Computed values

CoNaS₂O₈ [Pnnm] | PBE+U | unit cell volume 317.5 Å³ | number of atoms in the cell 24
AlB₂N₂P [P3m1] | MACE-MPA-0 (machine-learned potential) | cell volume (Z = 2) 115.9 Å³ | volume per atom 9.658 Å³
ScBiSb2Se2Te4 [Pm] | HSE06+D3(BJ) | unit cell volume 286.4 Å³ | number of formula units Z 1
KAcTc2O6 [Fm-3m] | r2SCAN+rVV10 | volume of the unit cell (Z = 4) 499.2 Å³
Cs2YAgBr6 [Fm-3m] | GGA-PBEsol | unit cell volume (Z = 4) 1365 Å³
BaMgGeBi [I4/mmm] | r2SCAN+rVV10 | unit-cell volume (16 atoms) 499.7 Å³ | volume per atom 31.23 Å³
AlLuY₂S₆ [R3] | GGA-PBEsol | cell volume (hexagonal axes, 30 atoms) 659.5 Å³
YNaSi₂ [Amm2] | r²SCAN | unit cell volume 176.2 Å³ | number of formula units Z 2
calcium indium oxide [Fd3̄m] | GGA-PBEsol | unit-cell volume 795.7 Å³ | number of formula units Z 8 | volume per atom 14.21 Å³
YMg₅ [Cmmm] | LDA | cell volume (Z = 2) 276.3 Å³
Sc₂Lu₂S₃O₄ [Amm2] | GGA-PBEsol | cell volume V 321.7 Å³ | number of formula units Z 2
CsGeTe₂ [P2₁/c] | r2SCAN+rVV10 | unit cell volume (16 atoms) 671.5 Å³ | volume per atom 41.97 Å³